With r²SCAN, we obtain for a CdMgS2(001) slab (space group P-4m2) (terminated by a half-occupied layer of Cd over S and Mg, from the bulk band edges) a valence band maximum below the vacuum level of 6.0 eV.
With HSE, we obtain for a RuGaSbO6(100) slab (space group P42nm) (terminated by 3 O over GaRuSb, from the bulk band edges) a valence band maximum below the vacuum level of 8.2 eV.